First-principles data

PET-OMat-S (machine-learned potential) run on Cd1 S2 Zn1 (Pm) finished: volume of the conventional unit cell = 369.2 Å³, number of formula units Z = 4
r2SCAN+D3(BJ) run on Mg1 P2 Si1 (P3m1) finished: volume of the unit cell = 84.17 Å³, number of atoms in the cell = 4
DFT-PBEsol run on As2 Nb1 Ta1 (Cm) finished: volume of the conventional unit cell = 276.8 Å³, number of formula units Z = 4, volume per atom = 17.30 Å³
DFT-r2SCAN run on K1 Li1 O4 S1 (P31c) finished: unit cell volume = 196.8 Å³, number of formula units Z = 2, volume per atom = 14.06 Å³
GFN1-xTB (tight binding) run on GaP (P-6m2) finished: unit cell volume (Z = 1) = 38.96 Å³, volume per atom = 19.48 Å³
r2SCAN+rVV10 run on Br1 F2 In1 (Imma) finished: cell volume V (Z = 4) = 286.1 Å³, volume per atom = 17.88 Å³
MACE-MPA-0 (machine-learned potential) run on Al2 C2 La1 (P-3m1) finished: unit cell volume (Z = 1) = 70.26 Å³, volume per atom = 14.05 Å³
r2SCANh run on SrLa7Ti8Sb8O48 (C2) finished: unit cell volume = 1954 Å³, number of atoms in the cell = 144, volume per atom = 13.57 Å³